First-principles data

Within PBEsol+DMFT, epsilon-Co in P4_132 ((001)-plane biaxial strain: -1.2%) is found to have a Sommerfeld coefficient of 15.93 mJ/(mol K²). In experiments on unstrained Co (P63/mmc), the Sommerfeld coefficient is 4.73 mJ/(mol K²) (low-temperature specific heat).

Ni5Cu in P-6m2 ((0001)-plane biaxial strain: -1.5%) was studied in PBEsol+DMFT, where its Sommerfeld coefficient equals 126.06 mJ/(mol K²).